When tetragonal MgAl2Se4 (space group #82) is calculated with r²SCAN+rVV10 and r²SCAN (remark: signs depend on the cell's orientation), the piezoelectric strain coefficient (d14) is 5.0 pC/N, the piezoelectric strain coefficient (d15) is -1.0 pC/N, the piezoelectric strain coefficient (d31) is -1.7 pC/N and the piezoelectric strain coefficient (d36) is 8.5 pC/N.

We ran r²SCAN+U on trigonal ZnInMoF6 (space group #149) (at T = 300 K) and found that its cubic forces at classical thermal displacements percent of harmonic is 23, its four phonon percent of heat carrying phonons scattering is 32 and its tunnelling percent of conductivity is 29.

When BaNd2ZnO5 (space group I4/mcm) (at 600 K) is calculated with DFT-r2SCAN, the lattice thermal conductivity within one 100 nm grain (a) is 1.6 W/(m K), the lattice thermal conductivity within one 100 nm grain (b) is 1.6 W/(m K) and the lattice thermal conductivity within one 100 nm grain (c) is 1.7 W/(m K).

When Ga3Al5O12 (space group Pm) (temperature: 300) is calculated with DFT-r2SCAN, the lattice thermal conductivity along c at 300 K by the Boltzmann equation in r2SCAN is 18.29 W/(m K).

When hexagonal MnZn2 (space group #191) is calculated with DFT-r2SCAN, the volume is 14.3 Å³/atom.

We ran DFT-r2SCAN on monoclinic Ca2Fe2C3 (space group #12) and found that its states at the Fermi level is 0.31 per eV per atom.

When NdMnO4 (space group I41/amd) is calculated with r²SCAN+U, the net moment without 4f moments is 0.00 μB per formula unit.

We ran DFT-r2SCAN on an isolated Cr impurity in hexagonal TaSi2 (remark: it replaces Ta) and found that its heat of solution at saturation is 0.74 eV, its change of volume is -5.8 Å³ per solute atom and its solute moment is 1.5 μB.

We ran r²SCAN+rVV10 on rhombohedral Y8Ge3PSe3 (space group #166) and found that its states at the Fermi level per eV per atom of its element (Y 4d) is 0.45, its states at the Fermi level per eV per atom of its element (Ge 4s) is 0.002, its states at the Fermi level per eV per atom of its element (Ge 4p) is 0.14, its states at the Fermi level per eV per atom of its element (P 3p) is 0.013 and its states at the Fermi level per eV per atom of its element (Se 4p) is 0.049.

We ran r²SCAN+rVV10 shifted to the HSE06 gap on triclinic MgSO4·5H2O (space group #2) and found that its refractive index at 589 nm (at 7° from c) is 1.50, its refractive index at 589 nm (at 12° from b) is 1.51 and its refractive index at 589 nm (nearly perpendicular to the bc plane) is 1.52.

When the V_Ga defect in tetragonal AgGaSiS4 (space group #82) (in the growth limit that most favours this defect) is calculated with r²SCAN with HSE06 band edges (remark: further charges may be stable), the formation energy with Fermi level in mid gap is 1.89 eV.

We ran r²SCAN + spin-orbit coupling on hole transport in tetragonal AgHg2AlS4 (space group #121) (remark: The undoped crystal's own electrons and holes change the coefficient by 10 μV/K or more up to 10¹⁹ per cm³ at 900 K, and the second set's often at heavier doping and lower temperature too. Those values, of which some even have their sign reversed, hang on the gap, and on giving electrons and holes the same relaxation time. r2SCAN usually makes a gap too narrow. HSE06 gives these bands a gap of 1.55 eV) and found that its Seebeck coefficient at 300 K (doping 1e+18 per cm³) is 707 μV/K, its Seebeck coefficient at 300 K (doping 1e+19 per cm³) is 509 μV/K, its Seebeck coefficient at 300 K (doping 1e+20 per cm³) is 314 μV/K and its Seebeck coefficient at 300 K (doping 1e+21 per cm³) is 136 μV/K.